[r2SCAN+rVV10] Na2BaSnS4 [I-42m, tetragonal]: ΔE_f = -1.41 eV/atom
[PBEsol] TlCuSb2Te4 [Cmc21, orthorhombic]: ΔE_f = -0.10 eV/atom
[r2SCAN+rVV10] RbMo2Br7 [C2, monoclinic]: ΔE_f = -1.02 eV/atom
[r2SCAN+rVV10] CuS2Br6 [P-1, triclinic]: ΔE_f = -0.13 eV/atom
[rev-vdW-DF2] BaPtBr4 [I4/mcm]: ΔE_f = -1.16 eV/atom
[r2SCAN+rVV10] CsCdI3 [P-1, triclinic]: ΔE_f = -1.14 eV/atom
[r2SCAN] PdHg [P4/nmm]: ΔE_f = -0.10 eV/atom; vs experimental value: PdHg (P4/mmm): formation enthalpy -11.3 kcal/mol
[r2SCAN] LaSc(BO3)2 [R-3, rhombohedral], nonmagnetic calculation: ΔE_f = -3.30 eV/atom
[r2SCAN] YbRuH3 [Pm-3m, cubic]: ΔE_f = -0.52 eV/atom
[r2SCAN] Pd2Pb2Ge [Cmc21, orthorhombic]: ΔE_f = -0.29 eV/atom
[optB86b-vdW] InPS4 [Cmcm, orthorhombic]: ΔE_f = -0.36 eV/atom
[r2SCAN] CoMoO(PO4) [C2/c, monoclinic]: ΔE_f = -1.91 eV/atom
[r2SCAN+rVV10] B5PSe2S2 [P3m1, trigonal]: ΔE_f = -0.34 eV/atom
[r2SCAN] RbCd2SnP3 [P42/mmc]: ΔE_f = -0.24 eV/atom
[r2SCAN+D3] MgF2·5H2O [C2/c, monoclinic]: ΔE_f = -1.50 eV/atom
[r2SCAN] Ba2YbTl2H2 [I4/mmm, tetragonal]: ΔE_f = -0.56 eV/atom